Calculated properties

| Crystal | Space group | expt. | Theory | Result |
|---|---|---|---|---|
| Fe$_{12}$Sm$_{2}$P$_{7}$ | #174 | - | r2SCAN meta-GGA | ΔE$_{hull}$ 51 meV atom⁻¹; N(E$_{F}$) 0.52 per eV per atom; bare Sommerfeld coefficient 25.6 mJ/(mol K²); theoretical density 7.26 g/cm3; total magnetic moment μ$_{tot}$ excluding 4f electrons 0.00 μB per formula unit |
| Zn$_{6}$Ni$_{5}$Co | #65 | - | r2SCAN meta-GGA | ΔE$_{hull}$ 26 meV atom⁻¹; cohesion energy 3.27 eV per atom; N(E$_{F}$) 0.30 per eV per atom; bare Sommerfeld coefficient 8.5 mJ/(mol K²); theoretical density 8.88 g/cm3 |
| LaMgRh2 | P4/mmm | - | r2SCAN meta-GGA | ΔE$_{hull}$ 58 meV atom⁻¹; cohesion energy 4.71 eV per atom; N(E$_{F}$) 0.31 per eV per atom; bare Sommerfeld coefficient 2.92 mJ/(mol K²); theoretical density 8.20 g/cm3 |
| Sn$_{2}$ScCa | #38 | - | r2SCAN meta-GGA | ΔE$_{hull}$ 108 meV atom⁻¹; cohesion energy 3.77 eV per atom; N(E$_{F}$) 0.68 per eV per atom; bare Sommerfeld coefficient 6.44 mJ/(mol K²); theoretical density 5.02 g/cm3; heat of formation with spin-orbit effects included -0.616 eV per atom |
| CuYbPbSe$_{3}$ | #63 | CuYbPbSe3 (orthorhombic): density = 8.034 g/cm³ (calculated from X-ray cell) | r2SCAN meta-GGA | ΔE$_{hull}$ 13 meV atom⁻¹; cohesion energy 3.79 eV per atom; N(E$_{F}$) 0.57 per eV per atom; bare Sommerfeld coefficient 8.04 mJ/(mol K²); theoretical density 7.80 g/cm3; heat of formation with spin-orbit effects included -1.040 eV per atom |
| IrOF$_{2}$ | #29 | - | r2SCAN+rVV10 | ΔE$_{hull}$ 43 meV atom⁻¹; cohesion energy 4.38 eV per atom; N(E$_{F}$) 0.37 per eV per atom; bare Sommerfeld coefficient 3.44 mJ/(mol K²); theoretical density 9.09 g/cm3; heat of formation with spin-orbit effects included -1.359 eV per atom |
| Pd$_{3}$CaP | #129 | - | r2SCAN meta-GGA | ΔE$_{hull}$ 0.0 meV atom⁻¹; cohesion energy 4.41 eV per atom; N(E$_{F}$) 0.44 per eV per atom; bare Sommerfeld coefficient 5.25 mJ/(mol K²); theoretical density 7.36 g/cm3 |
| TaCoRu2 | P4/mmm | - | r2SCAN meta-GGA | ΔE$_{hull}$ 98 meV atom⁻¹; cohesion energy 6.49 eV per atom; N(E$_{F}$) 0.92 per eV per atom; bare Sommerfeld coefficient 8.64 mJ/(mol K²); theoretical density 13.3 g/cm3; heat of formation with spin-orbit effects included -0.173 eV per atom |
| AlTiB$_{4}$ | #71 | - | r2SCAN meta-GGA | ΔE$_{hull}$ 56 meV atom⁻¹; cohesion energy 6.04 eV per atom; N(E$_{F}$) 0.20 per eV per atom; bare Sommerfeld coefficient 2.82 mJ/(mol K²); theoretical density 3.85 g/cm3 |
| HfScGe$_{2}$ | #38 | - | r2SCAN meta-GGA | ΔE$_{hull}$ 6 meV atom⁻¹; cohesion energy 5.32 eV per atom; N(E$_{F}$) 0.34 per eV per atom; bare Sommerfeld coefficient 3.16 mJ/(mol K²); theoretical density 8.26 g/cm3; heat of formation with spin-orbit effects included -0.786 eV per atom |
| Ir$_{2}$NiCo | #12 | - | r2SCAN meta-GGA | ΔE$_{hull}$ 38 meV atom⁻¹; cohesion energy 5.88 eV per atom; N(E$_{F}$) 0.98 per eV per atom; bare Sommerfeld coefficient 9.24 mJ/(mol K²); theoretical density 16.28 g/cm3; heat of formation with spin-orbit effects included 0.012 eV per atom |
| Pt$_{5}$TaTi$_{6}$ | #10 | - | r2SCAN meta-GGA | ΔE$_{hull}$ 79 meV atom⁻¹; cohesion energy 6.18 eV per atom; N(E$_{F}$) 0.63 per eV per atom; bare Sommerfeld coefficient 17.9 mJ/(mol K²); theoretical density 12.63 g/cm3; heat of formation with spin-orbit effects included -0.799 eV per atom |